Calculated properties

Calculations on LiNbRhTl (space group F-43m) with DFT (PBEsol) yield a hole mass (harmonic mean over directions) of 0.299 m_e, a shear modulus (Hill average) of 57.71 GPa, a Young's modulus (Hill average) of 153.5 GPa, an elastic constant C11 of 198.8 GPa and an elastic constant C12 of 126.9 GPa. With DFT (r2SCAN), we obtain for BaIn₄Ir (space group Pmma, #51) a density of 8.51 g/cm³, an energy above competing phases of 2 meV/atom, a cohesive energy of 3.61 eV/atom and a states at Fermi level of 0.29 per eV per atom. Calculations on GeO₄Si (space group I4̄, #82) with DFT (r2SCAN) yield a highest polar longitudinal frequency of 1116 cm-1. With DFT (LDA), we obtain for RbLiWO4 (space group I-4) a lowest optical phonon at the zone centre (negative if imaginary) of 92.13 cm⁻¹. With r2SCAN+U, we obtain for RbTl2WF6 (space group C2/m) a mean Bader charge (Rb) of 0.91 e, a mean Bader charge (Tl) of 0.87 e, a mean Bader charge (W) of 2.19 e and a mean Bader charge (F) of -0.81 e. Calculations on the (010) surface of Rb2MnTe2 (space group Ibam) (ending in Rb over Te) with r2SCAN+rVV10 yield an outer atoms move out from slab middle (Rb) of -0.02 Å. Calculations on a self-trapped electron in La3BO3N2 (space group Pnma) with DFT (r2SCAN) (remark: no self-trapped carrier was found) yield a trapping energy of 0.00 eV. Calculations on AcLaS₃SeTl₂ (space group Pm, #6) with DFT (r2SCAN) yield a hole mass (harmonic mean over directions) of 0.425 m_e, a highest zone-centre vibration of the computed cell of 238.0 cm⁻¹ and an energy of mixing from AcLaTl2Se4 and AcLaTl2S4 in the P2/m structure of -1.092 meV/atom. Calculations on HgS₅SeZn₅ (space group P3m1, #156) (-2.4% uniaxial deformation along [0001]) with revTPSS yield a median energy of the optical transitions of 5.950 eV, an energy relative to the unstrained cell of 5.938 meV/atom and a uniaxial stress, positive in tension of -2.464 GPa. With DD-RSH-CAM, we obtain for substitutional zirconium on the neodymium site in Ruddlesden–Popper NaNdO₄Ti (space group P4/nmm, #129) (remark: further charges may be stable; The perfect crystal gains by a distortion that a defect or a carrier set off in another calculation, so it is probably unstable at 0 K, and these numbers are for the undistorted form; 4f levels left out) a transition level above valence band (+1/0) of 5.25 eV. Calculations on C₂Zr₃ (space group C2/m, #12) with DFT (r2SCAN) yield an elongation of the equilibrium shape of 1.1, a flatness of the equilibrium shape of 1.021, a share of the equilibrium shape on its main form of face of 32 %, a mean surface energy of the equilibrium shape of 1.87 J/m², a formation energy of a 5 nm particle of -0.576 eV per atom and a sphericity of the equilibrium shape of 0.86. With DFT (r2SCAN), we obtain for LaPt₂Sr (space group P4/mmm, #123) a volume of 25 Å³/atom. With DFT (r2SCAN), we obtain for LaPd₅Sb (space group R3̄, #148) a shear modulus of 32.2 GPa, a Young's modulus of 89.3 GPa, a Poisson ratio of 0.39, a density of 10.1 g/cm³, a hydrostatic bulk modulus of 132 GPa and a universal anisotropy index of 1.3. Measurements on NiNb2O6 (Pbcn) find a band gap of 2.2 eV (columbite-type orthorhombic). Calculations on NiNb₂O₆ (nickel niobate) (space group Pbcn, #60) with DFT (r2SCAN) yield a calculated least direct gap of 2.41 eV. With r2SCAN+rVV10, we obtain for cubic V₃Sn(110) on orthorhombic BaTiO₃(010) a shortest distance across of 1.81 Å and an interface dipole of 0.241 eV. Calculations on CuP₃Sr₂Zn₂ (space group P6₃/mmc, #194) (at 300 kelvin) with DFT (r2SCAN) yield a cubic forces at classical thermal displacements percent of harmonic of 23, a four phonon percent of heat carrying phonons scattering of 8 and a tunnelling percent of conductivity of 3. With DFT (r2SCAN), we obtain for double perovskite AlH₆LiNa₂ a mean Bader charge (Na) of 0.88 e, a mean Bader charge (Li) of 0.87 e, a mean Bader charge (Al) of 2.36 e and a mean Bader charge (H) of -0.83 e. Calculations on IrLi₆O₆Rb (space group R3̄m, #166) with DFT (r2SCAN) yield an energy above hull of 4 meV/atom, a cohesive energy of 4.20 eV/atom, a density of 4.95 g/cm³ and a formation energy with spin-orbit coupling of -1.755 eV/atom. With r2SCAN+rVV10, we obtain for MgTeTi (space group P4/nmm, #129) a density of 5.25 g/cm³, an energy above competing phases of 225 meV/atom, a cohesive energy of 3.54 eV/atom and a states at Fermi level of 0.56 per eV per atom. Calculations on NASICON-type MnO₂₄P₆Ti₄ with r2SCAN+U yield an elastic constant (C11) of 225 GPa, an elastic constant (C12) of 88.5 GPa, an elastic constant (C13) of 76.3 GPa, an elastic constant (C33) of 142 GPa, an elastic constant (C44) of 53.6 GPa and an elastic constant (C14) of -6.7 GPa. With r2SCAN+rVV10, we obtain for Au₂NSSr₆ (space group P2₁/c, #14) a volume of 30 Å³/atom. With r2SCAN with spin–orbit coupling, we obtain for p-type carriers in C5A3 (pentacalcium trialuminate) (remark: The holes are so heavy that they may hop rather than move in bands, which the calculation assumes) a Seebeck coefficient at 600 K (doping 1e+18 per cm³) of 827 μV/K, a Seebeck coefficient at 600 K (doping 1e+19 per cm³) of 629 μV/K, a Seebeck coefficient at 600 K (doping 1e+20 per cm³) of 431 μV/K and a Seebeck coefficient at 600 K (doping 1e+21 per cm³) of 235 μV/K. Calculations on Ag₄AlMg₅ (space group P4/mmm, #123) with DFT (r2SCAN) yield an absorption of a small sphere in water (400 to 700 nm) of 8.9 μm²/μm³ and an absorption of a small sphere in water (700 to 1350 nm) of 2.4 μm²/μm³. With DFT (r2SCAN), we obtain for YScO₃ (yttrium scandate) (space group R3̄, #148) a vibrational free energy (50 K) of 63 meV/atom, a vibrational free energy (100 K) of 62 meV/atom, a vibrational free energy (200 K) of 54 meV/atom, a vibrational free energy (298 K) of 38 meV/atom, a vibrational free energy (600 K) of -46 meV/atom and a vibrational free energy (1000 K) of -214 meV/atom.